* VMnGe in Pmmn: DFT (r2SCAN) unit-cell volume (Z = 2) 84.66 Å³